DFT results

Compound & Space group & Method & m$_e$* [m_e] \\
\hline
Rb2SrCeO4 & P2/m & DFT-r2SCAN & 36.00 \\
La$_2$Te$_2$HF & P-6m2 & DFT (LDA) & 0.28 \\
Co7O2(AsO6)(AsO4) & Imma & r2SCAN+U & 0.42 \\
Ga$_3$B$_4$P$_7$ & R3m & DFT-r2SCAN & 0.34 \\
C$_{19}$H$_{16}$FeOS & P1 & r2SCAN+rVV10 & 7.70 \\
MgCd2HgS4 & I-42m & DFT-r2SCAN & 0.18 \\
Pb$_6$CdTeO$_{10}$ & C222$_1$ & DFT-r2SCAN & 0.42 \\
BaCu$_4$SeS$_2$ & P4/mmm & DFT-r2SCAN & 0.36 \\